r2SCAN meta-GGA run on MgTiIr₄Zn₂ [P4/mmm] finished: bare conduction-electron plasma energy Ep = 5.58 eV, lowest bulk plasmon energy = 16.97 eV, solar absorptance of an opaque sample = 43 %, VLT (10 nm film) = 19 %, hyperbolic window width = 0.00 eV, avg. Im ε_inter for λ from 800 to 2500 nm = 22
r2SCAN meta-GGA run on Ca3Ga3TaSi2O14 [P321] finished: effective mass of holes in the a–b plane = 16 mₑ, m*h,∥c = 4.2 mₑ